Computed values

SiB2CS2 [P3m1, trigonal] by r²SCAN+rVV10 → shear modulus 56 GPa, Young's modulus 135 GPa
Pd5Ge [C2/m, monoclinic] by r²SCAN → shear modulus 39.4 GPa, Young's modulus 110 GPa, Poisson ratio 0.39, density 11.2 g/cm³, hydrostatic bulk modulus 171 GPa, universal anisotropy index 4.3